## Li2Sc2PdPtAl2 in #115
r2SCAN results
η_Q(Sc): 1
magnitude of e²qQ/h at the Sc site: 4.24 MHz
maximum scandium nuclear quadrupole resonance (NQR) frequency: 0.810 MHz
principal component of the electric field gradient at the palladium site: -1.31 ×10²¹ V/m²
η_Q(Pd): 0.00

## AgTi2S4 (silver titanium sulfide) in #227
r2SCAN results
η_Q(S): 0.00
magnitude of e²qQ/h at the S site: 2.98 MHz
maximum sulfur nuclear quadrupole resonance (NQR) frequency: 1.49 MHz

## HfPt3Zn2 in P-3m1
r2SCAN results
η_Q(Hf): 0.00

## Na6MgBr6Cl2 in #225
r2SCAN+rVV10 results
η_Q(Br): 0.00
magnitude of e²qQ/h at the Br site: 40.6 MHz
maximum bromine nuclear quadrupole resonance (NQR) frequency: 20.3 MHz
principal component of the electric field gradient at the chlorine site: 0.00 ×10²¹ V/m²